First-principles data

- Hf$_3$Ir$_2$Nb$_3$Ru$_4$ in P4/mmm: DFT-PBEsol unit cell volume (12 atoms) 194.1 Å³
- Li2MgC2O6 in R-3m: PBEsol0 unit cell volume (hexagonal axes) 323.7 Å³, number of formula units Z 3, volume per atom 9.808 Å³
- Mo2O3 in Fddd: r²SCAN+U unit cell volume (Z = 16) 1036 Å³
- O$_6$Sn$_5$ in P2$_1$/c: PBE+D3(BJ) unit cell volume 384.2 Å³, number of atoms in the cell 22
- Ge3Sn3Si2 in Cm: GFN1-xTB (tight binding) unit cell volume 445.2 Å³, number of atoms in the cell 16
- F$_6$K$_2$NiSr in Pmmn: r²SCAN+U unit cell volume (Z = 2) 329.2 Å³, volume per atom 16.46 Å³
- C18H28N2O2 in P-1: r²SCAN+rVV10 unit cell volume (Z = 1) 389.5 Å³, volume per atom 7.790 Å³
- MoReSi in P$\bar{6}$2m: DFT (r2SCAN) unit cell volume (9 atoms) 126.7 Å³
- C$_3$OZr$_4$ in C2/m: DFT (r2SCAN) unit cell volume (Z = 2) 205.6 Å³
- strontium yttrium niobate (Sr$_2$YNbO$_6$) in C2/m: BEEF-vdW unit cell volume 291.3 Å³, number of formula units Z 2, volume per atom 14.56 Å³
- As$_4$SiSnZn$_2$ in P1: DFT (r2SCAN) unit cell volume (16 atoms) 375.4 Å³
- C$_2$NbV in P$\bar{6}$m2: AM05 unit cell volume (4 atoms) 46.85 Å³
- rock salt lead selenide in Fm$\bar{3}$m: DFT-PBEsol unit cell volume 226.3 Å³, number of atoms in the cell 8, volume per atom 28.29 Å³
- Bi$_3$O$_{11}$Os$_3$ in Pn$\bar{3}$: DFT (r2SCAN) unit cell volume 818.0 Å³, number of atoms in the cell 68
- MnFeSi2 in P4/mmm: DFT (r2SCAN) unit cell volume 41.38 Å³, number of formula units Z 1
- CsSnBiBr6 in P-31m: hybrid DFT (HSE06) unit cell volume 785.0 Å³, number of atoms in the cell 18
- C$_3$Hf$_2$Mo in P$\bar{3}$m1: DFT (r2SCAN) unit cell volume 70.01 Å³, number of atoms in the cell 6, volume per atom 11.67 Å³
- CoCuW$_2$ in Pmm2: AM05 unit cell volume (Z = 1) 52.36 Å³
- AsCsI$_6$Li$_2$ in R$\bar{3}$: DFT (r2SCAN) unit cell volume (hexagonal axes, 30 atoms) 1305 Å³
- AsPdSb in Pmn2$_1$: DFT (LDA) unit cell volume 122.9 Å³, number of atoms in the cell 6
- GeO$_6$SnSr$_2$ in C2/m: DFT (r2SCAN) unit cell volume 243.3 Å³, number of atoms in the cell 20
- Co$_3$NiSn$_2$ in P$\bar{3}$: DFT (r2SCAN) unit cell volume (Z = 5) 457.8 Å³, volume per atom 15.26 Å³
- InV$_2$ in I4/mmm: DFT (r2SCAN) unit cell volume 98.10 Å³, number of formula units Z 2
- AlB$_4$N$_5$ in Imm2: PET-OMat-S (machine-learned potential) unit cell volume 135.8 Å³, number of atoms in the cell 20